crystal  symmetry  method  remark  result
Y₃Sc₂Al₅B₂₀  Cmmm  r2SCAN  -  volume of the conventional unit cell (120 atoms) 1182 Å³
CsRbKTe₃  Amm2  r2SCAN  -  unit cell volume (24 atoms) 1168 Å³
KBrCl₂  R-3m  HSE06  -  unit cell volume (hexagonal axes) 364.7 Å³; number of formula units Z 3
SnSSe  Cm  PBE+D3(BJ)  -  cell volume V 144.2 Å³; number of formula units Z 2
Ga₃PAs₂  I-4m2  PBE  -  unit cell volume 272.5 Å³; number of formula units Z 2
nickel diselenide  C2/m  PET-OMAD-S (machine-learned potential)  -  cell volume 309.5 Å³; number of atoms in the cell 18; volume per atom 17.20 Å³
Sr₂AuCoSi₂  P-4m2  PBEsol  not the ground state  cell volume (Z = 1) 135.4 Å³
ordered Mo₀.₇₅W₀.₂₅Si₂  Immm  PBEsol  -  volume of the unit cell 319.5 Å³; number of atoms in the cell 24
HfZrNi₃  Cmc2₁  HSE06  -  unit cell volume (20 atoms) 300.5 Å³
MgSn2Sb3  Immm  r2SCAN  -  conventional cell volume 335.8 Å³; number of formula units Z 2
CoNi₅Zn₆  Cmmm  PET-OMat-S (machine-learned potential)  -  unit-cell volume (24 atoms) 287.4 Å³
Zn₃MnTe₄  R3m  r2SCAN  -  unit-cell volume (hexagonal axes) 1404 Å³; number of formula units Z 6